Computed values

Within HSE06 with independent particles, at long wavelengths, LaCu3S3 (R-3, rhombohedral) is found to have a static-limit birefringence Δn(0) at the HSE06 independent-particle level of 0.130 and a static refractive index (HSE06, independent-particle approximation) of 2.69.